{"compound": "RuBr3", "space_group": "P63/mcm", "method": "r²SCAN+rVV10", "NN Ru–Br separation [Å]": 2.50}
{"compound": "Ca2MgO3", "space_group": "P-3m1", "system": "holes", "method": "r²SCAN with spin–orbit coupling", "Seebeck coefficient at 600 K and a carrier concentration of 1e+18 cm⁻³ [uV/K]": 710, "Seebeck coefficient at 600 K and a carrier concentration of 1e+19 cm⁻³ [uV/K]": 513, "Seebeck coefficient at 600 K and a carrier concentration of 1e+20 cm⁻³ [uV/K]": 323, "Seebeck coefficient at 600 K and a carrier concentration of 1e+21 cm⁻³ [uV/K]": 165}